Computed values

AuPb2 on diamond(110); r2SCAN with HSE06 band edges (remark: this method failed its lab check); n-SBH: 3.86 eV; p-SBH: 1.44 eV
face-centered cubic Au(111) contact to γ-Sr2GeSe4(100); r2SCAN+rVV10 with HSE06 band edges (remark: this method failed a lab check: a barrier's change between two metals on one substrate); n-SBH: 1.13 eV; p-SBH: 1.50 eV
fcc Co(100) contact to cubic BaTe(100); r2SCAN+rVV10 with HSE06 band edges (remark: this method failed a lab check: a barrier's change between two metals on one substrate); n-SBH: 0.240 eV; p-SBH: 1.80 eV
ZrH/AlGaN2(10-10) stack; r2SCAN with HSE06 band edges (remark: this method failed its lab check); n-SBH: 1.43 eV; p-SBH: 2.75 eV
cubic HfC(100) contact to B1 MgO(100); r2SCAN+rVV10 with HSE06 band edges (remark: this method failed a lab check: a barrier's change between two metals on one substrate); n-SBH: 3.67 eV; p-SBH: 3.03 eV
4H-SiC/Ta0.9Si0.1O2.45 interface; r2SCAN with hybrid band edges (remark: a learned potential made the glass; this method failed a lab check: barrier for electrons); electron barrier height: 0.313 eV
Fe(110) deposited on YOF(0001); r2SCAN+rVV10 with HSE06 band edges; n-SBH: 2.92 eV
fcc Cu(111) contact to rhombohedral KLuS2(10-14); r2SCAN+rVV10 with HSE06 band edges (remark: this method failed a lab check: a barrier's change between two metals on one substrate); n-SBH: 0.891 eV; p-SBH: 2.39 eV
Pm-3m AuZn(100) on Fm-3m MgO(100); r2SCAN+rVV10 with HSE06 band edges (remark: this method failed a lab check: a barrier's change between two metals on one substrate); n-SBH: 2.86 eV; p-SBH: 3.84 eV
TiSi/Si(111) stack, with interfacial Ba; r2SCAN with HSE06 band edges (remark: this method failed its lab check); n-SBH: 0.29 eV; p-SBH: 0.83 eV
YNi on Ge(001); r2SCAN with HSE06 band edges (remark: this method failed its lab check); n-SBH: 0.33 eV; p-SBH: 0.32 eV
Mo(110) deposited on CaWO4(001); r2SCAN+rVV10 with HSE06 band edges; n-SBH: 1.32 eV
body-centered cubic Nb(110) contact to rhombohedral ZnPtF6(01-12); r2SCAN+rVV10 with HSE06 band edges (remark: this method failed a lab check: a barrier's change between two metals on one substrate); n-SBH: 0.886 eV; p-SBH: 3.38 eV
tetragonal Zr5Te4(110) contact to monoclinic CaGa4O7(110); r2SCAN+rVV10 with HSE06 band edges (remark: this method failed a lab check: a barrier's change between two metals on one substrate); n-SBH: 0.66 eV; p-SBH: 3.83 eV
delafossite PtCoO2(0001) contact to cubic CaO(100); r2SCAN+rVV10 with HSE06 band edges (remark: this method failed a lab check: a barrier's change between two metals on one substrate); n-SBH: 1.75 eV; p-SBH: 3.56 eV
trigonal Co2AlSi2(0001) contact to hexagonal InGaO3(0001); r2SCAN+rVV10 with HSE06 band edges (remark: this method failed a lab check: a barrier's change between two metals on one substrate); n-SBH: 0.0769 eV; p-SBH: 3.22 eV